Calculated properties

## ordered CdSe0.2Te0.8 (space group I-4)
DFT-r2SCAN results
unit cell volume (20 atoms): 677.4 Å³
volume per atom: 33.87 Å³

## Li2YInO4 (space group I-4m2)
DFT-r2SCAN results
unit cell volume (Z = 2): 187.2 Å³

## TaNbO5 (space group Pm)
DFT-PBEsol results
unit cell volume: 95.88 Å³
number of atoms in the cell: 7
volume per atom: 13.70 Å³

## Y6ScAlN8 (space group P2/m)
PET-MAD-S 1.6 (machine-learned potential) results
unit cell volume: 216.4 Å³
number of formula units Z: 1

## InPb (space group Fddd)
DFT-HSE06 results
unit cell volume (Z = 8): 465.0 Å³
volume per atom: 29.07 Å³

## Cu3GeN (space group Pm-3m)
MS2 results
unit cell volume (Z = 1): 61.25 Å³
volume per atom: 12.25 Å³

## ordered Sr0.5Ca0.5HfO3 (space group P4/mmm)
DFT (LDA) results
unit cell volume (10 atoms): 131.0 Å³

## Ba2SrIrS6 (space group Fm-3m)
DFT-PBEsol results
unit cell volume (40 atoms): 1011 Å³

## rock-salt PbTe (space group Fm-3m)
PET-OMat-S (machine-learned potential) results
unit cell volume (Z = 4): 283.9 Å³

## LiCu (space group R-3m)
DFT-PBEsol results
unit cell volume (hexagonal axes, Z = 3): 73.56 Å³

## Cu2NiSn (space group Fm-3m)
PET-OMat-S (machine-learned potential) results
unit cell volume: 222.4 Å³
number of formula units Z: 4

## delafossite LaCuO2 (space group R-3m)
SCAN results
unit cell volume (hexagonal axes): 215.3 Å³
number of formula units Z: 3
volume per atom: 17.94 Å³

## TlInSn2Bi2 (space group Pm)
DFT-PBEsol results
unit cell volume (6 atoms): 170.0 Å³

## ZrFe4B4 (space group P42/nmc)
DFT-r2SCAN results
unit cell volume (18 atoms): 167.9 Å³
volume per atom: 9.330 Å³

## SrPt3O6 (space group Cmmm)
DFT-r2SCAN results
unit cell volume (20 atoms): 247.2 Å³

## MgReN2 (space group P6_3/mmc)
MACE-MPA-0 (machine-learned potential) results
unit cell volume: 78.07 Å³
number of formula units Z: 2

## Cs4AsBr (space group C2/c)
r2SCAN+rVV10 results
unit cell volume: 1202 Å³
number of atoms in the cell: 24

## TaZn3 (space group P-6m2)
DFT-r2SCAN results
unit cell volume: 61.97 Å³
number of atoms in the cell: 4

## gallium antimonide (GaSb)
DFT-PBE results
unit cell volume: 240.0 Å³
number of atoms in the cell: 8

## NaAgSb2 (space group C222_1)
DFT-HSE06 results
unit cell volume: 447.8 Å³
number of formula units Z: 4

## C10H12ClN3O3S (space group Cc)
r2SCAN+rVV10 results
unit cell volume: 1224 Å³
number of formula units Z: 4

## Cu4MoO5 (space group P4/nmm)
DFT-r2SCAN results
unit cell volume: 271.0 Å³
number of atoms in the cell: 20

## Fe3Co3NiPd2 (space group P31m)
EAM (force field) results
unit cell volume: 110.0 Å³
number of atoms in the cell: 9

## Cs2KWF6 (space group R-3m)
r2SCAN+U results
unit cell volume (hexagonal axes, Z = 6): 1245 Å³